Calculated properties

Within HSE06, rhombohedral Al1 B1 Ga2 N4 (R3m, No. 160) is found to have a volume of the conventional unit cell (hexagonal axes, 24 atoms) of 234.0 Å³ and a volume per atom of 9.750 Å³.
rhombohedral F3 Na3 O3 W1 (R3, No. 146) was studied in PET-OMAD-S (machine-learned potential), where its volume of the conventional unit cell (hexagonal axes, Z = 3) equals 405.1 Å³.
Within rMS-RPBEl, cubic Nb1 S1 (Pm-3m, No. 221) is found to have a volume of the conventional unit cell of 111.5 Å³ and a number of atoms in the cell of 6.
Heusler ScPd₂Sn was studied in PBEsol, where its volume of the conventional unit cell (16 atoms) equals 274.1 Å³.